compound & space group & functional & result \\
\hline
cubic perovskite NbSrO$_3$ & - & DFT-PBEsol & unit cell volume (Z = 1) 64.87 Å³ \\
AgB & R$\bar{3}$m, #166 & DFT-PBEsol & unit cell volume (hexagonal axes, Z = 6) 142.7 Å³; volume per atom 11.89 Å³ \\
Al$_2$VO$_8$P & P2$_1$2$_1$2, #18 & r²SCAN+U & unit cell volume (Z = 2) 392.2 Å³; volume per atom 16.34 Å³ \\
HfO$_2$ & Pmn2$_1$, #31 & MACE-MPA-0 (machine-learned potential) & unit cell volume (6 atoms) 67.64 Å³ \\
NbPo$_2$H & R3m, #160 & PET-MAD-S 1.6+D3(BJ) (machine-learned potential) & unit cell volume (hexagonal axes, Z = 3) 255.9 Å³ \\
AlB$_2$P$_2$Sb & P3m1, #156 & MS0 & unit cell volume 100.8 Å³; number of formula units Z 1 \\
Ru$_6$Mo$_2$CrSi$_3$ & Immm, #71 & DFT-PBEsol & unit cell volume (Z = 2) 317.5 Å³ \\
TaNb3B4 & Pm-3m & PET-MAD-S 1.6 (machine-learned potential) & unit cell volume (8 atoms) 98.43 Å³ \\
AlCd$_2$Ba & Cmcm, #63 & DFT-PBEsol & unit cell volume 421.6 Å³; number of atoms in the cell 16; volume per atom 26.35 Å³ \\
Al$_7$Rh$_3$Co$_4$ & P3m1, #156 & SevenNet-l3i5 (machine-learned potential) & unit cell volume (Z = 1) 194.5 Å³; volume per atom 13.89 Å³ \\
AlZn$_2$BaGe & I4mm, #107 & MACE-MPA-0 (machine-learned potential) & unit cell volume (Z = 2) 225.5 Å³ \\
Mn$_3$HgCl$_8$ & R$\bar{3}$m, #166 & r²SCAN+U+rVV10 & unit cell volume (hexagonal axes, 36 atoms) 848.5 Å³; volume per atom 23.57 Å³ \\